Simulation summary

## YAsSe (Pnma)
GGA-PBEsol results
unit cell volume (Z = 4): 259.1 Å³

## Ag₂Ba₂PSb (P6̄m2)
SevenNet-0 (machine-learned potential) results
unit cell volume: 178.1 Å³
number of atoms in the cell: 6
volume per atom: 29.68 Å³

## ScGeSe₃ (Cmc2₁)
r²SCAN+rVV10 results
unit cell volume: 478.8 Å³
number of formula units Z: 4
volume per atom: 23.94 Å³

## Ga₂SeS (P6₃mc)
PET-MAD-S 1.6+D3(BJ) (machine-learned potential) results
unit cell volume (8 atoms): 183.1 Å³

## CaCd(SeCN)4 (C2)
r2SCAN meta-GGA results
unit cell volume: 593.6 Å³
number of formula units Z: 2

## MgHgSn2As3P (P1)
GGA-PBEsol results
unit cell volume: 216.2 Å³
number of atoms in the cell: 8

## Al₂Tl₂Cd₂Ti₉C₅ (R3m)
r²SCAN+rVV10 results
unit cell volume (hexagonal axes): 889.2 Å³
number of atoms in the cell: 60

## ScPTe (P4/nmm)
r²SCAN+SOC results
unit cell volume (Z = 2): 138.8 Å³